First-principles data

1. Pr₂NiGa₁₂ (#125), neutral missing Ni atom (v_Ni), nickel-rich environment: r2SCAN ΔEf without atomic relaxation 1.85 eV, change in net magnetisation with 4f moments omitted 0.0 Bohr magnetons
2. Ta₅Ge₃ (#140), neutral missing Ge atom (v_Ge), Wyck. 8h, x/a = 0.36, y/b = 0.86, z/c = 0, Ge-rich chemical potentials: r2SCAN ΔEf without atomic relaxation 2.05 eV, Δμ_tot 0.0 Bohr magnetons
3. LaInOSe₂ (#39), neutral missing O atom (v_O), oxygen-rich environment: r2SCAN ΔEf without atomic relaxation 6.19 eV, Δμ_tot 0.0 Bohr magnetons
4. BaBAsO5 (P3121), neutral Ba vacancy, Ba-rich: r2SCAN ΔEf without atomic relaxation 11.97 eV
5. Ni₃(O₂)₄ (#148), neutral missing Ni atom (v_Ni), nickel-rich environment: r2SCAN+U ΔEf without atomic relaxation 3.33 eV, Δμ_tot 3.2 Bohr magnetons
6. MgZnSe₂ (#160), neutral missing Se atom (v_Se), Wyckoff position 3a at (0, 0, 0.62), Se-rich limit: r2SCAN+rVV10 ΔEf without atomic relaxation 4.69 eV, Δμ_tot 0.0 Bohr magnetons
7. SrBi(CO3)2 (C2/c), neutral Bi vacancy, Bi-rich: r2SCAN (remark: Another defect let the crystal relax to a form that is 5 meV per atom lower, so the crystal may be unstable, though in a metal so small a gain may come from the sampling of k-points) ΔEf without atomic relaxation 3.27 eV
8. paramontroseite VO2 (Pnma), neutral O vacancy, site 4c at 0.47 0.25 0.71, O-rich: r2SCAN+U (remark: Another defect let the crystal relax to a form that is 4 meV per atom lower, so the crystal may be unstable, though in a metal so small a gain may come from the sampling of k-points) ΔEf without atomic relaxation 4.30 eV, Δμ_tot 2 Bohr magnetons
9. La₅Ru₂ (#15), neutral missing La atom (v_La), Wyckoff site 8f, x = 0.21, y = 0.07, z = 0.33, La-rich chemical potential: r2SCAN ΔEf without atomic relaxation 2.60 eV, Δμ_tot 0.0 Bohr magnetons
10. inverse perovskite Dy₃InN, neutral missing In atom (v_In), indium-rich environment: r2SCAN ΔEf without atomic relaxation 4.79 eV
11. Pb₄(CO₃)Cl₆·H₂O (#11), neutral missing H atom (v_H), hydrogen-rich environment: r2SCAN+rVV10 ΔEf without atomic relaxation 3.62 eV
12. Ca2ZnAsP (Cmc21), neutral P vacancy, P-rich: r2SCAN ΔEf without atomic relaxation 3.66 eV
13. Mg₃MoO₆ (#146), neutral missing Mg atom (v_Mg), Wyckoff position 3a at (0, 0, 0), Mg-rich limit: r2SCAN ΔEf without atomic relaxation 9.53 eV, Δμ_tot 2 Bohr magnetons
14. Sc₂RuAl₃ (#194), neutral missing Al atom (v_Al), aluminum-rich environment: r2SCAN ΔEf without atomic relaxation 2.78 eV, Δμ_tot -0.4 Bohr magnetons
15. SrAl2O(BO3)2 (R-3c), neutral B vacancy, B-rich: r2SCAN ΔEf without atomic relaxation 11.81 eV, Δμ_tot 1 Bohr magnetons
16. C40 VSi2 (P6422), neutral Si vacancy, Si-rich: r2SCAN ΔEf without atomic relaxation 2.66 eV
17. VAl10 (Fd-3m), neutral V vacancy, V-rich: r2SCAN ΔEf without atomic relaxation 3.09 eV, Δμ_tot 0.0 Bohr magnetons
18. chalcopyrite zinc silicon phosphide (#122), neutral missing Zn atom (v_Zn), zinc-rich environment: r2SCAN ΔEf without atomic relaxation 3.74 eV
19. In₄Se₃S (#186), neutral missing S atom (v_S), sulfur-rich environment: r2SCAN+rVV10 ΔEf without atomic relaxation 3.12 eV, Δμ_tot 0.0 Bohr magnetons
20. CrP₂O₇ (#4), neutral missing P atom (v_P), Wyckoff position 2a at (0.39, 0.32, 0.0), P-rich limit: r2SCAN+U ΔEf without atomic relaxation 14.37 eV, Δμ_tot -1 Bohr magnetons
21. InAlAs₂ (#160), neutral missing In atom (v_In), indium-rich environment: r2SCAN+rVV10 ΔEf without atomic relaxation 4.30 eV, Δμ_tot 0.9 Bohr magnetons
22. T1-pentamolybdenum trisilicide, neutral missing Mo atom (v_Mo), 4b site (0, 0.5, 0.25), under Mo-rich conditions: r2SCAN ΔEf without atomic relaxation 1.98 eV, Δμ_tot 0.0 Bohr magnetons
23. ScCuGe (#189), neutral missing Sc atom (v_Sc), scandium-rich environment: r2SCAN ΔEf without atomic relaxation 3.55 eV, Δμ_tot 0.0 Bohr magnetons
24. Hf₇ZrO₁₆ (#1), neutral missing Hf atom (v_Hf), Wyckoff position 1a at (0.05, 0.55, 0.07), Hf-rich limit: r2SCAN ΔEf without atomic relaxation 18.75 eV, Δμ_tot 2 Bohr magnetons